BaZn4O5 (Pmn21) by DFT (r2SCAN) -> unit cell volume 526.8 Å³, number of atoms in the cell 40